DFT results

Cs2AuHCl6 (I4/mmm, no. 139)
functional: r2SCAN+rVV10
effective mass of holes in the a–b plane: 4.5 m0
hole eff. mass (c direction): 0.71 m0

KMnSe2 (P-1, no. 2)
functional: r2SCAN+rVV10
hole effective mass at 16° from the a axis: 0.91 m0
effective mass of holes at an angle of 11° to [111]: 2.2 m0
effective mass of holes at an angle of 7° to [01−1]: 17 m0

(NH4)2Zn5(HPO3)6·4H2O (P-1, no. 2)
functional: r2SCAN+rVV10
hole effective mass at 17° from the normal to the ac plane: 9.6 m0
hole mass 9° off the c-axis: 16 m0

Ag2PbHgBr6 (R3)
functional: r2SCAN+rVV10
effective mass of holes in the a–b plane: 1.4 m0
hole eff. mass (c direction): 1.0 m0

C12H13Cl3N4O (P-1)
functional: r2SCAN+rVV10
hole effective mass along [100]: 2.0 m0
hole effective mass at 7° from the b axis: 42 m0

Li2CaNiH8 (P-3m1, no. 164)
functional: r²SCAN
effective mass of holes in the a–b plane: 0.41 m0
hole eff. mass (c direction): 1.2 m0

K3AgMnCl6 (R-3c)
functional: r2SCAN+U+rVV10
effective mass of holes in the a–b plane: 9.8 m0
hole eff. mass (c direction): 11 m0

C8H20Cl4N2Pb (P21/c, no. 14)
functional: r2SCAN+rVV10
hole eff. mass (c direction): 0.47 m0
effective mass of holes in the b direction: 0.47 m0